{"formula": "Cl5 Fr2 O1 Pa1", "sg": "I4mm, #107", "xc": "r2SCAN+rVV10", "conventional cell volume [Å³]": 584.1, "number of formula units Z": 2, "volume per atom [Å³]": 32.45}
{"formula": "Na3WO4Cl", "sg": "P4/nmm", "xc": "rev-vdW-DF2", "conventional cell volume [Å³]": 301.0, "number of atoms in the cell": 18}
{"formula": "K2SrCdSb2 (potassium strontium cadmium antimonide)", "sg": "Pmc21, #26", "xc": "r2SCAN meta-GGA", "conventional cell volume (12 atoms) [Å³]": 406.4}
{"formula": "AlW5", "sg": "C2/m", "xc": "PET-OMAD-S (machine-learned potential)", "conventional cell volume [Å³]": 186.0, "number of atoms in the cell": 12, "volume per atom [Å³]": 15.50}
{"formula": "Hf6RuN", "sg": "P-1", "xc": "r2SCAN meta-GGA", "conventional cell volume (Z = 1) [Å³]": 148.7}
{"formula": "Mg-Ti-Zn-Ga compound MgTiZnGa", "sg": "Pmmm, #47", "xc": "HISS", "conventional cell volume (4 atoms) [Å³]": 63.79}
{"formula": "trigermanium tetranitride", "sg": "P31c, #159", "xc": "PET-OMat-S (machine-learned potential)", "conventional cell volume (Z = 4) [Å³]": 357.6}
{"formula": "Hf2TaNb3C4 (hafnium tantalum niobium carbide)", "sg": "C2, #5", "xc": "PET-OMAD-S (machine-learned potential)", "conventional cell volume [Å³]": 270.5, "number of formula units Z": 2}
{"formula": "Zr2Mo3Ir", "sg": "P63/mmc", "xc": "r2SCAN meta-GGA", "conventional cell volume [Å³]": 212.9, "number of atoms in the cell": 12}
{"formula": "Mg7 Pb1 S6 Se2", "sg": "P3m1, #156", "xc": "HSE06 hybrid DFT", "conventional cell volume [Å³]": 397.7, "number of formula units Z": 1, "volume per atom [Å³]": 24.85}
{"formula": "Ca4Ag4Bi3Sb (calcium silver bismuth antimonide)", "sg": "Pm, #6", "xc": "r2SCAN+D3(BJ)-ATM", "conventional cell volume (Z = 1) [Å³]": 308.4}
{"formula": "NaBeN (sodium beryllium nitride)", "sg": "P4/nmm, #129", "xc": "r2SCAN meta-GGA", "conventional cell volume [Å³]": 56.82, "number of atoms in the cell": 6}